First-principles data

Task: estimate the r2SCAN result for rhombohedral Ca2Mg3CdNiS7 in R3m.
Answer: unit cell volume (hexagonal axes) 797.2 Å³ and number of formula units Z 3

Task: estimate the r2SCAN result for orthorhombic TiCoB in Pnma.
Answer: unit cell volume (12 atoms) 122.6 Å³